First-principles data

r2SCAN meta-GGA run on X1-Er2SiO5 finished: energy of formation = -3.69 eV/atom
r2SCAN meta-GGA run on Ti4AsN2 (Cmcm) finished: energy of formation = -1.49 eV/atom
GGA-PBEsol run on CuAgIn4As2Te4 (C222) (remark: doubtful: it relaxed to a cell whose proportions differ from the given one's by over 8%) finished: energy of formation = -0.21 eV/atom
r2SCAN+rVV10 run on Y6AsTe2Se3 (C2/m) finished: energy of formation = -1.86 eV/atom
HSE06 hybrid DFT run on K2CaSnS4 (P2/m) finished: energy of formation = -1.27 eV/atom
r2SCAN meta-GGA run on Cr-Rh-Zn compound CrRh5Zn4 (P4/mmm) finished: energy of formation = -0.39 eV/atom
r2SCAN meta-GGA run on HfTiPt6 (P4/mmm) finished: energy of formation = -1.03 eV/atom
GGA-PBEsol run on La2Y2Mg2AlGa (Pma2), 2:2 superlattice finished: energy of formation = -0.30 eV/atom
vdW-DF-C09 run on lithium titanium bromide Li2TiBr6 (P-31m) finished: energy of formation = -1.90 eV/atom
SevenNet-l3i5 (machine-learned potential) run on zirconium titanium oxide Zr3TiO (Pm-3m) finished: energy of formation = -0.88 eV/atom
AM05 run on indium telluride In2Te3 (R-3c) (remark: doubtful: it includes the strain energy of another functional's geometry) finished: energy of formation = -0.20 eV/atom; vs expt.: In2Te3 (F-43m): formation enthalpy = -47 kcal/mol (298 K)
MACE-MPA-0 (machine-learned potential) run on CuNi2In2 (P-3m1) finished: energy of formation = -0.07 eV/atom
r2SCAN meta-GGA run on Tb2Se3 (Pnma) finished: energy of formation = -2.19 eV/atom
GGA-PBEsol run on Cs2Pb2I4ClBr (Amm2) finished: energy of formation = -1.29 eV/atom
r2SCAN meta-GGA run on Ba8Sr23LuO32 (P4/mmm) finished: energy of formation = -2.88 eV/atom
r2SCAN meta-GGA run on titanium iron arsenide Ti6FeAs2 (P-62m) finished: energy of formation = -0.65 eV/atom
BLYP run on Ba-Zn-Cu compound BaZnCu (P-6m2) finished: energy of formation = -0.27 eV/atom
r2SCAN meta-GGA run on Tm5Co4Ge10 (P4/mbm) finished: energy of formation = -0.63 eV/atom
r2SCAN+U+rVV10 run on cesium silver chromium iodide Cs2AgCrI6 (Fm-3m) finished: energy of formation = -1.00 eV/atom
r2SCAN+U run on nickel manganese fluoride NiMnF6 (R-3) finished: energy of formation = -2.46 eV/atom
r2SCAN meta-GGA run on strontium magnesium zinc oxide SrMgZn2O4 (I-42m) finished: energy of formation = -2.20 eV/atom
HSE06 hybrid DFT run on AgCuHgSnSe4 (Ama2) (remark: doubtful: it includes the strain energy of another functional's geometry) finished: energy of formation = -0.29 eV/atom
rev-vdW-DF2 run on Sr2Te5Br2 (Cmcm) finished: energy of formation = -1.08 eV/atom
GGA-PBEsol run on TaMoCN (Imm2) finished: energy of formation = -0.74 eV/atom